DFT results

| Formula | Symmetry | Theory | Electronic DOS in a window of about ±0.4 eV centered on the Fermi energy [states/eV per atom] |
|---|---|---|---|
| bcc niobium | - | r2SCAN | 1.296 |
| palladium disulfide | No. 61 | PBE | 0.131 |